DFT results

At the r²SCAN level, the (121) orthorhombic-I zirconium dioxide surface (Pbca, no. 61) (terminated by O over 4 O) shows an O surface-atom displacement along the outward normal, referenced to the slab center of -0.09 Å.
At the r2SCAN+rVV10 level, the (001) orthorhombic BiInS$_{3}$ surface (Pnma, no. 62) (terminated by S over Bi) shows a S surface-atom displacement along the outward normal, referenced to the slab center of 0.03 Å.
At the r²SCAN level, the (001) surface of La5Ru2 (C2/c) (ending in half a plane of La over La and La) shows a La surface-atom displacement along the outward normal, referenced to the slab center of -0.07 Å.
At the r²SCAN level, the (010) monoclinic EuMoO$_{4}$F surface (P2$_{1}$/c, no. 14) (terminated by O over O) shows an O surface-atom displacement along the outward normal, referenced to the slab center of -0.09 Å.